Pd3Se2S [#135] / r2SCAN meta-GGA / effective mass of electrons in the (001) plane: 0.32 m₀ / electron effective mass me* along the c direction: 0.31 m₀
KEu2Si4O10F [#14] / r2SCAN meta-GGA / effective electron mass at 17° to the a direction: 0.71 m₀ / me* (17° from c*): 0.72 m₀ / b-axis electron effective mass: 0.75 m₀
Rb2TcIBr5 [#107] / r²SCAN+rVV10 / effective mass of electrons in the (001) plane: 1.4 m₀
CsYCr2O8 [P-3m1] / r2SCAN meta-GGA / effective mass of electrons in the (001) plane: 1.6 m₀ / electron effective mass me* along the c direction: 4.3 m₀
CdGaCl4 [P-1] / r²SCAN+rVV10 / effective electron mass at 28° to the a direction: 0.68 m₀ / me* at 11° from the (010) plane normal: 0.73 m₀ / effective electron mass at 18° to the c direction: 0.90 m₀
TlSmGeBr6 [P312] / r²SCAN+rVV10 / effective mass of electrons in the (001) plane: 1.5 m₀ / electron effective mass me* along the c direction: 0.94 m₀
Pr4N2Se3 [#15] / r2SCAN meta-GGA / electron effective mass at 26° from [101]: 0.58 m₀ / electron effective mass at 11° from [10−1]: 0.73 m₀ / b-axis electron effective mass: 2.7 m₀
C7H14N2O4 [#2] / r²SCAN+rVV10 / effective mass of electrons at an angle of 13° to the crystallographic b axis: 3.1 m₀ / electron effective mass at 14° from [101]: 6.9 m₀
CaCuRhF6 [#102] / r2SCAN meta-GGA / effective mass of electrons in the (001) plane: 2.7 m₀ / electron effective mass me* along the c direction: 13 m₀
BaCaHgSb2 [#36] / r²SCAN+rVV10 / electron effective mass along [100]: 0.15 m₀ / electron effective mass me* along the c direction: 0.44 m₀ / b-axis electron effective mass: 0.85 m₀
Gd(TeO3)F [P21/m] / r2SCAN meta-GGA / b-axis electron effective mass: 1.1 m₀ / electron effective mass at 25° from [101]: 1.2 m₀ / conduction-band effective mass along the [10−1] axis: 4.1 m₀
GeTeSe [#1] / r²SCAN+rVV10 / effective electron mass at 10° to the a direction: 0.53 m₀ / effective mass of electrons at an angle of 11° to the crystallographic b axis: 0.85 m₀ / me* (10° from c*): 2.1 m₀